{"formula": "Sr2YCu2AlO7", "sg": "Ima2", "xc": "r2SCAN+U", "field gradient Vzz (Sr) [×10²¹ V/m²]": 2.93, "field gradient's asymmetry (Sr)": 0.52, "quadrupole coupling size (Sr) [MHz]": 21.6, "highest NQR line (Sr) [MHz]": 3.52, "field gradient Vzz (Y) [×10²¹ V/m²]": -3.13, "field gradient's asymmetry (Y)": 0.10}
{"formula": "maricite sodium manganese(II) phosphate", "sg": "Pnma", "xc": "r2SCAN+U", "field gradient Vzz (Na) [×10²¹ V/m²]": -1.09, "field gradient's asymmetry (Na)": 0.92, "quadrupole coupling size (Na) [MHz]": 2.73, "highest NQR line (Na) [MHz]": 1.55, "field gradient Vzz (Mn) [×10²¹ V/m²]": -6.66, "field gradient's asymmetry (Mn)": 0.89}
{"formula": "tetragonal Bi4 Ca2 Sn1", "sg": "I4/mmm", "xc": "r2SCAN+rVV10", "field gradient Vzz (Bi) [×10²¹ V/m²]": -62.3, "field gradient's asymmetry (Bi)": 0.98, "quadrupole coupling size (Bi) [MHz]": 636, "highest NQR line (Bi) [MHz]": 97.2}
{"formula": "hexagonal Ge1 Hf3 Sb2 Zr3", "sg": "P-62m", "xc": "DFT (r2SCAN)", "field gradient Vzz (Hf) [×10²¹ V/m²]": -13.6, "field gradient's asymmetry (Hf)": 0.95, "quadrupole coupling size (Hf) [MHz]": 1105, "highest NQR line (Hf) [MHz]": 214, "field gradient Vzz (Zr) [×10²¹ V/m²]": 0.91, "field gradient's asymmetry (Zr)": 0.07}
{"formula": "rhombohedral C1 P3 S3 Sc8", "sg": "R-3m", "xc": "DFT (r2SCAN)", "field gradient Vzz (C) [×10²¹ V/m²]": 0.12, "field gradient's asymmetry (C)": 0.00, "field gradient Vzz (P) [×10²¹ V/m²]": 0.73, "field gradient's asymmetry (P)": 0.13, "field gradient Vzz (S) [×10²¹ V/m²]": 0.79, "field gradient's asymmetry (S)": 0.14}
{"formula": "cubic Cu3 F12 Li4 Na1", "sg": "Im-3", "xc": "DFT (r2SCAN)", "field gradient Vzz (F) [×10²¹ V/m²]": 11.8, "field gradient's asymmetry (F)": 0.20}
{"formula": "monoclinic La2 O6 Rh1 Yb1", "sg": "P21/c", "xc": "DFT (r2SCAN)", "field gradient Vzz (La) [×10²¹ V/m²]": -12.5, "field gradient's asymmetry (La)": 0.24, "quadrupole coupling size (La) [MHz]": 62.5, "highest NQR line (La) [MHz]": 13.3, "field gradient Vzz (Rh) [×10²¹ V/m²]": 2.07, "field gradient's asymmetry (Rh)": 1}
{"formula": "orthorhombic Hf1 Nb3", "sg": "Immm", "xc": "DFT (r2SCAN)", "field gradient Vzz (Hf) [×10²¹ V/m²]": -3.52, "field gradient's asymmetry (Hf)": 0.11, "quadrupole coupling size (Hf) [MHz]": 287, "highest NQR line (Hf) [MHz]": 61.3}
{"formula": "tetragonal F6 O1 Sr4", "sg": "P42/nmc", "xc": "DFT (r2SCAN)", "field gradient Vzz (Sr) [×10²¹ V/m²]": -7.76, "field gradient's asymmetry (Sr)": 0.23, "quadrupole coupling size (Sr) [MHz]": 57.2, "highest NQR line (Sr) [MHz]": 9.50, "field gradient Vzz (O) [×10²¹ V/m²]": 1.90, "field gradient's asymmetry (O)": 0.00}
{"formula": "monoclinic K3 O8 Pu1 V2", "sg": "C2/m", "xc": "r2SCAN+U", "field gradient Vzz (V) [×10²¹ V/m²]": -0.81, "field gradient's asymmetry (V)": 0.40, "quadrupole coupling size (V) [MHz]": 1.02, "highest NQR line (V) [MHz]": 0.215}
{"formula": "NpFe2Ge2", "sg": "C2/m", "xc": "DFT (r2SCAN)", "field gradient Vzz (Fe) [×10²¹ V/m²]": 2.41, "field gradient's asymmetry (Fe)": 0.76, "field gradient Vzz (Ge) [×10²¹ V/m²]": 8.35, "field gradient's asymmetry (Ge)": 0.05, "quadrupole coupling size (Ge) [MHz]": 39.6, "highest NQR line (Ge) [MHz]": 6.60}
{"formula": "orthorhombic Cd1 Cs2 S4 Zr1", "sg": "Fddd", "xc": "r2SCAN+rVV10", "field gradient Vzz (Zr) [×10²¹ V/m²]": 1.82, "field gradient's asymmetry (Zr)": 0.54, "quadrupole coupling size (Zr) [MHz]": 7.74, "highest NQR line (Zr) [MHz]": 2.21, "field gradient Vzz (S) [×10²¹ V/m²]": 7.04, "field gradient's asymmetry (S)": 0.19}
{"formula": "orthorhombic Au6 Hf1 Y1", "sg": "Pmm2", "xc": "DFT (r2SCAN)", "field gradient Vzz (Y) [×10²¹ V/m²]": -1.64, "field gradient's asymmetry (Y)": 0.28, "field gradient Vzz (Hf) [×10²¹ V/m²]": -1.10, "quadrupole coupling size (Hf) [MHz]": 89.3, "highest NQR line (Hf) [MHz]": 19.0}
{"formula": "Cu5Te2Se2", "sg": "C2/m", "xc": "DFT (r2SCAN)", "field gradient Vzz (Te) [×10²¹ V/m²]": -15.1, "field gradient's asymmetry (Te)": 0.12, "field gradient Vzz (Se) [×10²¹ V/m²]": 6.89, "field gradient's asymmetry (Se)": 0.01}
{"formula": "BaZnGaF7", "sg": "P21/c", "xc": "DFT (r2SCAN)", "field gradient Vzz (Ba) [×10²¹ V/m²]": 6.68, "field gradient's asymmetry (Ba)": 0.65, "quadrupole coupling size (Ba) [MHz]": 38.1, "highest NQR line (Ba) [MHz]": 20.4, "field gradient Vzz (Zn) [×10²¹ V/m²]": 1.86, "field gradient's asymmetry (Zn)": 0.81}
{"formula": "hexagonal B1 Ba3 O7 P1", "sg": "P63mc", "xc": "DFT (r2SCAN)", "field gradient Vzz (B) [×10²¹ V/m²]": 2.69, "field gradient's asymmetry (B)": 0.00, "quadrupole coupling size (B) [MHz]": 2.64, "highest NQR line (B) [MHz]": 1.32, "field gradient Vzz (P) [×10²¹ V/m²]": 0.072, "field gradient's asymmetry (P)": 0.00}